Computed values

## Ca5CuPb3 [P63/mcm, No. 193], (0001) surface plane
r2SCAN results
electron work function: 2.94 eV

## Cu2HgI3Br [Cm, No. 8]
r2SCAN+rVV10 results
volume: 30.7 Å3/atom

## AcB2O4Br [P-1, No. 2]
r2SCAN shifted to the HSE06 gap results
static refractive index n(0): 1.81
clamped-ion dielectric permittivity ε(∞): 3.26
real part of the complex refractive index at 589 nm: 1.83
Δn(λ → ∞): 0.029
refractive-index anisotropy at 589 nm: 0.029
V-number: 48

## Ni5Al2Ge [I4/mmm, No. 139]
r2SCAN results
R(450 nm): 45 %
R(550 nm): 58 %
R(633 nm): 60 %
R(650 nm): 61 %

## Zn2PN3 [Cmc21], holes
r2SCAN with spin–orbit coupling results
maximum power factor divided by relaxation time at 300 K: 23 ×10¹⁰ W/(m K² s)
maximum power factor divided by relaxation time at 600 K: 60 ×10¹⁰ W/(m K² s)
maximum power factor divided by relaxation time at 900 K: 86 ×10¹⁰ W/(m K² s)

## SrOsF6 [P-1, No. 2], 189Os Mössbauer spectroscopy
r2SCAN results
Os isomer shift relative to a ¹⁸⁹Ir source: 1.38 mm/s

## TaAsO5 [P4/nmm], -3.6% uniaxial strain along [110]
HSE06 results
computed minimum direct band gap: 6.181 eV
strain energy per atom: 8.493 meV atom⁻¹
σ_uniaxial (tensile > 0): -5.760 GPa

## Ba2SrTeO6 [C2/m]
r2SCAN results
electron effective mass along b: 0.48 m0
electron m* at 15° relative to the a–b plane normal: 0.50 m0
effective electron mass at 15° to the a direction: 0.52 m0

## Zr4Pd2N [Fd-3m, No. 227]
r2SCAN results
principal component of the electric field gradient at the nitrogen site: 0.59 ×10²¹ V/m²
EFG asymmetry parameter η at the N site: 0.00
magnitude of the N quadrupole coupling constant: 0.291 MHz
frequency of the uppermost N NQR line: 0.218 MHz

## ordered AgInTe0.5Se1.5 [C2, No. 5]
r2SCAN+rVV10 results
principal component of the electric field gradient at the tellurium site: -26.4 ×10²¹ V/m²
EFG asymmetry parameter η at the Te site: 0.67

## Co3Ni [Pm-3m, No. 221], pressurized to 6 GPa
LDA results
magnetization M: 1.30 μB per atom

## Hf2Pt3Au [P4mm, No. 99]
r2SCAN results
reflection dip wavelength λ_dip: 630 nm
reflectance at the dip minimum: 33 %

## antiperovskite Sc3InC, (2 1 0) surface plane
r2SCAN+rVV10 results
electron work function: 3.35 eV

## TbTeBr [Pmmn, No. 59]
rev-vdW-DF2 results
remark: 4f levels left out
computed energy gap: 1.20 eV

## monoclinic trirutile CrTa2O6
r2SCAN+U results
energy above hull (E_hull): 22 meV atom⁻¹
density: 8.10 g/cm^3
DFT+SOC formation energy: -2.909 eV atom⁻¹

## MnRh3Zn3 [R-3m, No. 166]
r2SCAN results
principal component of the electric field gradient at the manganese site: 6.22 ×10²¹ V/m²
EFG asymmetry parameter η at the Mn site: 0.00
magnitude of the Mn quadrupole coupling constant: 49.6 MHz
frequency of the uppermost Mn NQR line: 14.9 MHz
principal component of the electric field gradient at the rhodium site: 5.92 ×10²¹ V/m²
EFG asymmetry parameter η at the Rh site: 0.15

## Cu2Ag2SnSb [P4mm]
HSE06 results
remark: without LO-TO splitting
highest phonon wavenumber at q = 0 (without LO–TO splitting): 177 cm⁻¹

## LaSnBi3 [Pbcm]
r2SCAN+rVV10 results
product of resistivity and electron mean free path along the least favourable axis: 115 ×10⁻¹⁶ Ω m²

## U2Hf [P6/mmm, No. 191]
rMS-RPBEl results
volume: 19.6 Å3/atom

## Pa3Ru2RhGa3 [P-62m, No. 189], 99Ru Mössbauer spectroscopy
r2SCAN results
Ru IS vs. Ru metal: 0.17 mm/s
Ru quadrupole coupling constant: 1.26 mm/s
principal component of the electric field gradient at the ruthenium site: 16.2 ×10²¹ V/m²
EFG asymmetry parameter η at the Ru site: 0.00

## GaSb2Se [R3m, No. 160], under +1.8% shear between [0001] and [11-20]
r2SCAN+D3(BJ) results
density of states N(E) averaged over approximately EF ± 0.2 eV: 0.374 states/eV per atom
avg. Fermi velocity vF: 5.745 10⁵ m/s
strain energy per atom: 0.152 meV atom⁻¹
τ: 0.112 GPa

## WAl3 [Pmm2, No. 25]
HSE06 results
remark: doubtful: it includes the strain energy of another functional's geometry
formation energy per atom: -0.11 eV atom⁻¹

## BaAuGa11 [C2/m, No. 12]
r2SCAN results
principal component of the electric field gradient at the barium site: 4.98 ×10²¹ V/m²
EFG asymmetry parameter η at the Ba site: 0.87
magnitude of the Ba quadrupole coupling constant: 28.4 MHz
frequency of the uppermost Ba NQR line: 15.9 MHz

## ordered Rb0.5K0.5ZnSb [P-3m1, No. 164]
r2SCAN+rVV10 results
energy above hull (E_hull): 0.0 meV atom⁻¹
atomisation energy per atom: 2.28 eV atom⁻¹
density: 4.36 g/cm^3
DFT+SOC formation energy: -0.496 eV atom⁻¹